Calculated properties

At the GGA-PBEsol level, Pb2SnSe3 in #164 shows a unit-cell volume (Z = 1) of 166.4 Å³ and a volume per atom of 27.74 Å³.
At the r²SCAN level, YPd4Sb2 in #136 shows a conventional cell volume (14 atoms) of 268.7 Å³ and a volume per atom of 19.19 Å³.
At the MACE-MPA-0 (machine-learned potential) level, Fe4CoSn4 in #87 shows a unit cell volume (18 atoms) of 325.4 Å³.
At the PET-OMat-S (machine-learned potential) level, Pd3Ni in I4/mmm shows a cell volume V of 114.3 Å³, a number of atoms in the cell of 8 and a volume per atom of 14.29 Å³.
At the LDA level, AuAsF6 in #225 shows a unit cell volume of 544.1 Å³ and a number of atoms in the cell of 32.
At the GGA-PBEsol level, AgCo2AlTe4 in I-42m (remark: not the ground state; doubtful) shows a unit-cell volume of 406.9 Å³ and a number of formula units Z of 2.
According to PET-OMat-S (machine-learned potential), RuCoIr2Si8 in #10 has a volume of the unit cell of 179.1 Å³, a number of atoms in the cell of 12 and a volume per atom of 14.92 Å³.
According to r²SCAN, SrBi2S6 in P-31m has a conventional cell volume of 253.6 Å³ and a number of formula units Z of 1.
According to r2SCAN+rVV10, InNiCu2Sn8 in I4/mmm has a unit cell volume of 559.1 Å³, a number of formula units Z of 2 and a volume per atom of 23.30 Å³.
According to r2SCAN+rVV10, Si2S5 in #1 has a conventional cell volume (56 atoms) of 1365 Å³.
According to r2SCAN+rVV10, Li6AcSb3 in #71 has a conventional cell volume (Z = 2) of 492.6 Å³.
At the LDA level, Hf4CN3 in #221 shows a conventional cell volume of 90.73 Å³ and a number of formula units Z of 1.